First-principles data

PBE gives cubic SrTiO3 a unit-cell volume of 61.27 Å³, a number of formula units Z of 1 and a volume per atom of 12.25 Å³. r2SCAN+rVV10 predicts that spinel CuAl5S8 has a unit cell volume of 977.2 Å³, a number of formula units Z of 4 and a volume per atom of 17.45 Å³. PBEsol predicts that ordered Ti0.5Hf2.5Ta2 in No. 123 has a unit cell volume of 193.2 Å³ and a number of atoms in the cell of 10. SevenNet-0 (machine-learned potential) gives Hf3Pd2In3 in No. 189 a unit cell volume of 162.8 Å³ and a number of formula units Z of 1. r²SCAN gives LaScNi2Ga2 in No. 12 a conventional cell volume (12 atoms) of 220.6 Å³. r²SCAN predicts that CuNiO3 in No. 148 has a unit-cell volume (hexagonal axes, 30 atoms) of 273.9 Å³. r2SCAN+rVV10 predicts that ZrS2 in No. 164 has a volume of the unit cell (Z = 1) of 68.45 Å³. PBE+D3(BJ) predicts that Mo3SnS4Se4 in No. 25 has a unit-cell volume of 239.1 Å³, a number of formula units Z of 1 and a volume per atom of 19.93 Å³. MACE-MPA-0 (machine-learned potential) predicts that ordered Sr0.5Ba0.5ZrO3 in No. 123 has a cell volume (10 atoms) of 151.0 Å³. r2SCAN+D3(BJ) predicts that Lu2PbBr2 in No. 166 has a cell volume (hexagonal axes, 15 atoms) of 448.0 Å³ and a volume per atom of 29.87 Å³. BLYP predicts that wolframite-type ScTaO4 has a volume of the conventional unit cell (12 atoms) of 147.0 Å³ and a volume per atom of 12.25 Å³. MACE-MPA-0 (machine-learned potential) predicts that Hf4WN4 in No. 87 has a conventional cell volume of 223.9 Å³, a number of formula units Z of 2 and a volume per atom of 12.44 Å³.